{"compound": "MgHfB4", "space_group": "Immm", "method": "r²SCAN", "closest B–B contact distance [Å]": 1.79, "nearest-neighbour Mg–B distance [Å]": 2.49, "nearest-neighbour Hf–B distance [Å]": 2.50}
{"compound": "Ca2B8O13(OH)2", "space_group": "P-1", "method": "r²SCAN", "nearest-neighbour H–O distance [Å]": 0.97, "nearest-neighbour B–O distance [Å]": 1.35, "nearest-neighbour Ca–O distance [Å]": 2.37}
{"compound": "C18H28CuN6O10", "space_group": "P-1", "method": "r2SCAN+rVV10", "nearest-neighbour N–Cu distance [Å]": 2.00}
{"compound": "CuRu2O6", "space_group": "P42/mnm", "method": "r²SCAN", "nearest-neighbour Ru–O distance [Å]": 1.93, "nearest-neighbour Cu–O distance [Å]": 2.01}